{"compound": "Ba₃Cu₂Ga₄", "space_group": "P6̄m2, #187", "method": "r²SCAN", "density of states at the Fermi level [per eV per atom]": 0.58}
{"compound": "CoZnGa", "space_group": "Pmmm, #47", "method": "r²SCAN", "density of states at the Fermi level [per eV per atom]": 0.25}
{"compound": "Zr₂Pd₉Sn", "space_group": "P4/mmm, #123", "method": "r²SCAN", "density of states at the Fermi level [per eV per atom]": 0.17}
{"compound": "V₁₄WFe", "space_group": "Cmmm, #65", "method": "r²SCAN", "density of states at the Fermi level [per eV per atom]": 1.25}
{"compound": "RhIrB", "space_group": "P21/m", "method": "r²SCAN", "density of states at the Fermi level [per eV per atom]": 0.57}
{"compound": "TbRh₃B₂", "space_group": "P6/mmm, #191", "method": "r²SCAN", "density of states at the Fermi level [per eV per atom]": 0.36}
{"compound": "CaCoGa₄", "space_group": "Pmma, #51", "method": "r²SCAN", "density of states at the Fermi level [per eV per atom]": 0.26}
{"compound": "BaLa₂Ag₂Sn₂", "space_group": "R3̄m, #166", "method": "r²SCAN", "density of states at the Fermi level [per eV per atom]": 0.095}
{"compound": "MgZn₄In", "space_group": "F4̄3m, #216", "method": "r²SCAN", "density of states at the Fermi level [per eV per atom]": 0.37}
{"compound": "Sr2IrPd3As4", "space_group": "P-4m2", "method": "r²SCAN", "density of states at the Fermi level [per eV per atom]": 0.59}
{"compound": "K3Ag2PuBr9", "space_group": "C2/m", "method": "r2SCAN+U", "density of states at the Fermi level [per eV per atom]": 0.39}
{"compound": "Pd₄Au₅Bi", "space_group": "C2/m, #12", "method": "r²SCAN", "density of states at the Fermi level [per eV per atom]": 0.31}
{"compound": "Mn₄AlSnC₂", "space_group": "P6̄m2, #187", "method": "r²SCAN", "density of states at the Fermi level [per eV per atom]": 0.51}
{"compound": "Pd₄Au₃Ga", "space_group": "I4/mmm, #139", "method": "r²SCAN", "density of states at the Fermi level [per eV per atom]": 0.16}
{"compound": "SmRe₄Si₂", "space_group": "P4₂/mnm, #136", "method": "r²SCAN", "density of states at the Fermi level [per eV per atom]": 0.51}
{"compound": "Ba₂AgAu₃", "space_group": "Fmmm, #69", "method": "r²SCAN", "density of states at the Fermi level [per eV per atom]": 0.31}
{"compound": "magnesium", "space_group": "I4/mmm, #139", "method": "r²SCAN", "density of states at the Fermi level [per eV per atom]": 0.39}
{"compound": "TaAlGe", "space_group": "Fdd2", "method": "r²SCAN", "density of states at the Fermi level [per eV per atom]": 0.28}
{"compound": "MnRhSi", "space_group": "Ima2, #46", "method": "r²SCAN", "density of states at the Fermi level [per eV per atom]": 0.29}
{"compound": "Co₂Pd₉Cu", "space_group": "P4/mmm, #123", "method": "r²SCAN", "density of states at the Fermi level [per eV per atom]": 0.94}
{"compound": "Sr₄AgIn₁₂", "space_group": "Im3̄m, #229", "method": "r²SCAN", "density of states at the Fermi level [per eV per atom]": 0.48}
{"compound": "La3RuN", "space_group": "Pnma", "method": "r²SCAN", "density of states at the Fermi level [per eV per atom]": 0.54}
{"compound": "Sr2CoIn3", "space_group": "P63/mmc", "method": "r²SCAN", "density of states at the Fermi level [per eV per atom]": 0.52}
{"compound": "Cu₃Te₂S₂", "space_group": "C2/m, #12", "method": "r²SCAN", "density of states at the Fermi level [per eV per atom]": 0.50}
{"compound": "Li₂As", "space_group": "P6̄2c, #190", "method": "r²SCAN", "density of states at the Fermi level [per eV per atom]": 0.17}
{"compound": "La3Al2Ge4", "space_group": "C2/m", "method": "r²SCAN", "density of states at the Fermi level [per eV per atom]": 0.40}
{"compound": "Ga3Ge", "space_group": "Fm-3m", "method": "r²SCAN", "density of states at the Fermi level [per eV per atom]": 0.43}
{"compound": "Gd₃Mg₃CuAl₂", "space_group": "P6̄2m, #189", "method": "r²SCAN", "density of states at the Fermi level [per eV per atom]": 0.42}
{"compound": "Sc₂Te", "space_group": "Pnma, #62", "method": "r²SCAN", "density of states at the Fermi level [per eV per atom]": 0.80}
{"compound": "Au₄Ga₂Sn", "space_group": "R3̄m, #166", "method": "r²SCAN", "density of states at the Fermi level [per eV per atom]": 0.37}
{"compound": "Ba₃Pd₉Sn₂", "space_group": "Immm, #71", "method": "r²SCAN", "density of states at the Fermi level [per eV per atom]": 0.34}
{"compound": "YPtGe₂", "space_group": "Immm, #71", "method": "r²SCAN", "density of states at the Fermi level [per eV per atom]": 0.27}